crystal; symmetry; functional; result
InGa7O12; P-1; DFT (r2SCAN); "rms displacement along one axis at 298 K (In) 0.066 Å; rms displacement along one axis at 298 K (Ga) 0.065 Å; rms displacement along one axis at 298 K (O) 0.074 Å"
RhSbP; P2_1/c; DFT (r2SCAN); "rms displacement along one axis at 298 K (Rh) 0.055 Å; rms displacement along one axis at 298 K (Sb) 0.062 Å; rms displacement along one axis at 298 K (P) 0.065 Å"
Nb4Ni2N; Fd-3m; DFT (r2SCAN); "rms displacement along one axis at 298 K (Nb) 0.059 Å; rms displacement along one axis at 298 K (Ni) 0.070 Å; rms displacement along one axis at 298 K (N) 0.062 Å"
BaY6Si3B6O24F2; P3m1; DFT (r2SCAN); "rms displacement along one axis at 298 K (Ba) 0.081 Å; rms displacement along one axis at 298 K (Y) 0.063 Å; rms displacement along one axis at 298 K (Si) 0.062 Å; rms displacement along one axis at 298 K (B) 0.066 Å; rms displacement along one axis at 298 K (O) 0.076 Å; rms displacement along one axis at 298 K (F) 0.090 Å"
Ti2ZnC; P6_3/mmc; DFT (r2SCAN); "rms displacement along one axis at 298 K (Ti) 0.063 Å; rms displacement along one axis at 298 K (Zn) 0.136 Å; rms displacement along one axis at 298 K (C) 0.067 Å"
Cu2Sc2O5; Pna2_1; DFT (r2SCAN); "rms displacement along one axis at 298 K (Cu) 0.078 Å; rms displacement along one axis at 298 K (Sc) 0.069 Å; rms displacement along one axis at 298 K (O) 0.075 Å"
Y4MnOSe6; P6_3mc; DFT (r2SCAN); "rms displacement along one axis at 298 K (Y) 0.123 Å; rms displacement along one axis at 298 K (Mn) 0.111 Å; rms displacement along one axis at 298 K (O) 0.087 Å; rms displacement along one axis at 298 K (Se) 0.105 Å"
BiPtSe; P2_13; DFT (r2SCAN); "rms displacement along one axis at 298 K (Bi) 0.086 Å; rms displacement along one axis at 298 K (Pt) 0.086 Å; rms displacement along one axis at 298 K (Se) 0.091 Å"
VCr2Ga; Ama2; DFT (r2SCAN); "rms displacement along one axis at 298 K (V) 0.069 Å; rms displacement along one axis at 298 K (Cr) 0.071 Å; rms displacement along one axis at 298 K (Ga) 0.070 Å"
NaInSi2O6 pyroxene; -; DFT (r2SCAN); "rms displacement along one axis at 298 K (Na) 0.131 Å; rms displacement along one axis at 298 K (In) 0.067 Å; rms displacement along one axis at 298 K (Si) 0.065 Å; rms displacement along one axis at 298 K (O) 0.085 Å"
Cs2S3; Cmc21; r2SCAN+rVV10; "rms displacement along one axis at 298 K (Cs) 0.175 Å; rms displacement along one axis at 298 K (S) 0.173 Å"
HgIn; R-3m; DFT (r2SCAN); "rms displacement along one axis at 298 K (Hg) 0.209 Å; rms displacement along one axis at 298 K (In) 0.217 Å"
Mg2PdO4; Imma; DFT (r2SCAN); "rms displacement along one axis at 298 K (Mg) 0.072 Å; rms displacement along one axis at 298 K (Pd) 0.054 Å; rms displacement along one axis at 298 K (O) 0.071 Å"
V3MoS8; Cm; r2SCAN+rVV10; "rms displacement along one axis at 298 K (V) 0.077 Å; rms displacement along one axis at 298 K (Mo) 0.072 Å; rms displacement along one axis at 298 K (S) 0.083 Å"
CuSc5S8; F-43m; DFT (r2SCAN); "rms displacement along one axis at 298 K (Cu) 0.118 Å; rms displacement along one axis at 298 K (Sc) 0.094 Å; rms displacement along one axis at 298 K (S) 0.093 Å"
CeScSi-type GdTiGe; -; DFT (r2SCAN); "rms displacement along one axis at 298 K (Gd) 0.076 Å; rms displacement along one axis at 298 K (Ti) 0.081 Å; rms displacement along one axis at 298 K (Ge) 0.076 Å"
Ag2Cu2TiS4; I-42m; DFT (r2SCAN); "rms displacement along one axis at 298 K (Ag) 0.166 Å; rms displacement along one axis at 298 K (Cu) 0.130 Å; rms displacement along one axis at 298 K (Ti) 0.084 Å; rms displacement along one axis at 298 K (S) 0.112 Å"
YbGa2; P63/mmc; DFT (r2SCAN); "rms displacement along one axis at 298 K (Yb) 0.089 Å; rms displacement along one axis at 298 K (Ga) 0.091 Å"
Ag2VO2(AsO4); P-1; DFT (r2SCAN); "rms displacement along one axis at 298 K (Ag) 0.197 Å; rms displacement along one axis at 298 K (V) 0.095 Å; rms displacement along one axis at 298 K (As) 0.091 Å; rms displacement along one axis at 298 K (O) 0.120 Å"
high-pressure clinoenstatite (MgSiO3); C2/c; DFT (r2SCAN); "rms displacement along one axis at 298 K (Mg) 0.074 Å; rms displacement along one axis at 298 K (Si) 0.058 Å; rms displacement along one axis at 298 K (O) 0.071 Å"
Nd3WO6(BO3); P63; DFT (r2SCAN); "rms displacement along one axis at 298 K (Nd) 0.068 Å; rms displacement along one axis at 298 K (W) 0.059 Å; rms displacement along one axis at 298 K (B) 0.073 Å; rms displacement along one axis at 298 K (O) 0.087 Å"
HfRh3B; Pm-3m; DFT (r2SCAN); "rms displacement along one axis at 298 K (Hf) 0.069 Å; rms displacement along one axis at 298 K (Rh) 0.071 Å; rms displacement along one axis at 298 K (B) 0.068 Å"
double perovskite LiLa2ReO6; -; DFT (r2SCAN); "rms displacement along one axis at 298 K (Li) 0.124 Å; rms displacement along one axis at 298 K (La) 0.082 Å; rms displacement along one axis at 298 K (Re) 0.065 Å; rms displacement along one axis at 298 K (O) 0.091 Å"
HgCr2S4; Fd-3m; DFT (r2SCAN); "rms displacement along one axis at 298 K (Hg) 0.108 Å; rms displacement along one axis at 298 K (Cr) 0.078 Å; rms displacement along one axis at 298 K (S) 0.083 Å"
BaSeO4; P21/c; DFT (r2SCAN); "rms displacement along one axis at 298 K (Ba) 0.099 Å; rms displacement along one axis at 298 K (Se) 0.093 Å; rms displacement along one axis at 298 K (O) 0.134 Å"
RbCr5Se8; C2/m; DFT (r2SCAN); "rms displacement along one axis at 298 K (Rb) 0.192 Å; rms displacement along one axis at 298 K (Cr) 0.083 Å; rms displacement along one axis at 298 K (Se) 0.086 Å"
PbF2; Fm-3m; DFT (r2SCAN); "rms displacement along one axis at 298 K (Pb) 0.104 Å; rms displacement along one axis at 298 K (F) 0.135 Å"
Pr2SiO4(CN2); P-1; DFT (r2SCAN); "rms displacement along one axis at 298 K (Pr) 0.074 Å; rms displacement along one axis at 298 K (Si) 0.068 Å; rms displacement along one axis at 298 K (C) 0.096 Å; rms displacement along one axis at 298 K (O) 0.088 Å; rms displacement along one axis at 298 K (N) 0.114 Å"
Cu2NiSiO5; C2/m; r2SCAN+U; "rms displacement along one axis at 298 K (Cu) 0.085 Å; rms displacement along one axis at 298 K (Ni) 0.075 Å; rms displacement along one axis at 298 K (Si) 0.067 Å; rms displacement along one axis at 298 K (O) 0.081 Å"
YPtIn; P-62m; DFT (r2SCAN); "rms displacement along one axis at 298 K (Y) 0.087 Å; rms displacement along one axis at 298 K (Pt) 0.086 Å; rms displacement along one axis at 298 K (In) 0.086 Å"
Ba2Mg2CuP3; P6_3/mmc; DFT (r2SCAN); "rms displacement along one axis at 298 K (Ba) 0.094 Å; rms displacement along one axis at 298 K (Mg) 0.093 Å; rms displacement along one axis at 298 K (Cu) 0.109 Å; rms displacement along one axis at 298 K (P) 0.087 Å"
ScMoO4; Pbcn; r2SCAN+U; "rms displacement along one axis at 298 K (Sc) 0.074 Å; rms displacement along one axis at 298 K (Mo) 0.057 Å; rms displacement along one axis at 298 K (O) 0.076 Å"